AgCa₂O₆Pu (C2/m, monoclinic)
functional: r2SCAN+U
Vzz(Ag): 12.3 ×10²¹ V/m²
EFG asymmetry (Ag): 0.22
Vzz(Ca): -2.27 ×10²¹ V/m²
EFG asymmetry (Ca): 0.52
magnitude of the Ca quadrupole coupling constant: 2.24 MHz
Ca NQR frequency ν_NQR (highest line): 0.466 MHz

Ti3Zn2N (P4132)
functional: r2SCAN
Vzz(Ti): 5.59 ×10²¹ V/m²
EFG asymmetry (Ti): 0.81
magnitude of the Ti quadrupole coupling constant: 33.4 MHz
Ti NQR frequency ν_NQR (highest line): 6.65 MHz
Vzz(Zn): -2.92 ×10²¹ V/m²
EFG asymmetry (Zn): 0.00

RuSb₂Zr₅ (I4/mcm, tetragonal)
functional: r2SCAN
Vzz(Ru): -6.28 ×10²¹ V/m²
EFG asymmetry (Ru): 0.00
magnitude of the Ru quadrupole coupling constant: 69.8 MHz
Ru NQR frequency ν_NQR (highest line): 20.9 MHz
Vzz(Sb): 14.7 ×10²¹ V/m²
EFG asymmetry (Sb): 0.81

InPb₃Zr₅ (P6₃/mcm, hexagonal)
functional: r2SCAN
Vzz(In): 6.51 ×10²¹ V/m²
EFG asymmetry (In): 0.00
magnitude of the In quadrupole coupling constant: 122 MHz
In NQR frequency ν_NQR (highest line): 20.3 MHz
Vzz(Pb): -13.3 ×10²¹ V/m²
EFG asymmetry (Pb): 0.73

LaIrPtGe2 (P4/nmm)
functional: r2SCAN
Vzz(La): 3.42 ×10²¹ V/m²
EFG asymmetry (La): 0.00
magnitude of the La quadrupole coupling constant: 17.0 MHz
La NQR frequency ν_NQR (highest line): 3.65 MHz

Al₃Nb₃NiSi₂ (P-62m, hexagonal)
functional: r2SCAN
Vzz(Nb): 0.99 ×10²¹ V/m²
EFG asymmetry (Nb): 0.30
magnitude of the Nb quadrupole coupling constant: 7.69 MHz
Nb NQR frequency ν_NQR (highest line): 1.27 MHz
Vzz(Ni): 0.54 ×10²¹ V/m²
EFG asymmetry (Ni): 0.00

Ti6Ir5Ge (C2/m)
functional: r2SCAN
Vzz(Ge): -12.3 ×10²¹ V/m²
EFG asymmetry (Ge): 0.14
magnitude of the Ge quadrupole coupling constant: 58.3 MHz
Ge NQR frequency ν_NQR (highest line): 9.71 MHz

CoLaP₂Ru (I-4m2, tetragonal)
functional: r2SCAN
Vzz(La): -3.96 ×10²¹ V/m²
EFG asymmetry (La): 0.00
magnitude of the La quadrupole coupling constant: 19.7 MHz
La NQR frequency ν_NQR (highest line): 4.22 MHz
Vzz(Co): -1.08 ×10²¹ V/m²
EFG asymmetry (Co): 0.00

CsP₂S₆ScSe (C2, monoclinic)
functional: r2SCAN+rVV10
Vzz(Cs): 5.19 ×10²¹ V/m²
EFG asymmetry (Cs): 0.77
magnitude of the Cs quadrupole coupling constant: 0.430 MHz
Cs NQR frequency ν_NQR (highest line): 0.086 MHz
Vzz(Sc): -0.94 ×10²¹ V/m²
EFG asymmetry (Sc): 0.65

BeTe (R-3m, rhombohedral)
functional: r2SCAN+rVV10
Vzz(Be): 0.064 ×10²¹ V/m²
EFG asymmetry (Be): 0.00
magnitude of the Be quadrupole coupling constant: 0.082 MHz
Be NQR frequency ν_NQR (highest line): 0.041 MHz
Vzz(Te): 2.97 ×10²¹ V/m²
EFG asymmetry (Te): 0.00

C₃CrLa₂Mo (Cm, monoclinic)
functional: r2SCAN
Vzz(Mo): -18.5 ×10²¹ V/m²
EFG asymmetry (Mo): 0.21
magnitude of the Mo quadrupole coupling constant: 9.86 MHz
Mo NQR frequency ν_NQR (highest line): 2.93 MHz
Vzz(Cr): -7.54 ×10²¹ V/m²
EFG asymmetry (Cr): 0.52

AlCu₃ (Pmmm, orthorhombic)
functional: r2SCAN
Vzz(Al): -0.63 ×10²¹ V/m²
EFG asymmetry (Al): 0.80
magnitude of the Al quadrupole coupling constant: 2.23 MHz
Al NQR frequency ν_NQR (highest line): 0.610 MHz